{"compound": "Ag3SbO4", "space_group": "P-43n, No. 218", "method": "LDA", "unit cell volume (16 atoms) [Å³]": 230.3}